Computed values

At the HSE06 level, a K2Ni(H2P2O7)2·2H2O(100) slab (space group P-1) (terminated by H (out of HO), with O (out of HO) and K beneath, from the bulk band edges) shows a surface ionization potential (IP) of 7.34 eV.

According to TASK, a CdZn2SeTe2(100) slab (space group I-4m2) (film thickness 8.6 Å) has a surface ionization potential (IP) of 5.46 eV.

According to r²SCAN, a two-dimensional (2D) nanosheet of Sb4SSeTe4 (+2% uniaxial strain along the shortest lattice vector, other dimensions fixed) (remark: doubtful) has an ionization potential (IP) of 5.16 eV.

According to r²SCAN+rVV10, a C12H8Hg2I4N6(111) slab (space group P-1) (terminated by I (out of C2N2I), with I beneath, from the bulk band edges) has a surface ionization potential (IP) of 6.85 eV.

At the HSE06 level, a potassium persulfate(010) slab (space group P-1) (O-terminated, with K beneath, from the bulk band edges) shows a surface ionization potential (IP) of 8.33 eV.

According to HSE06, a two-dimensional (2D) nanosheet of CaTlTeI (space group R3m) (N = 2 layers) (remark: doubtful) has a surface ionization potential (IP) of 6.37 eV.

According to HSE06, a Mg6Ge2Si(013) slab (space group Immm) (terminated by 3 Mg, with Ge2Si beneath, from the bulk band edges) has a surface ionization potential (IP) of 3.33 eV.

According to r²SCAN, the (100) face of strontium calcium nitride (SrCa2N2) (space group C2/m) has a surface ionization potential (IP) of 1.93 eV.

According to HSE06, the (0001) surface of BaCo2(AsO4)2 (space group R-3) (ending in half a plane of Ba over O, from the bulk band edges) has a surface ionization potential (IP) of 5.02 eV.

According to HSE06, the (001) surface of Ag2Ga2Te3S (space group C2) (ending in half a plane of Te over Ag, from the bulk band edges) has a surface ionization potential (IP) of 6.03 eV.

At the HSE06 level, a barium digermanide(100) slab (space group Pnma) (Ba-terminated, with Ge beneath, from the bulk band edges) shows a surface ionization potential (IP) of 2.91 eV.

At the HSE06 level, a RbBS2(10-11) slab (space group R-3c) (film thickness 11.2 Å) shows a surface ionization potential (IP) of 5.66 eV.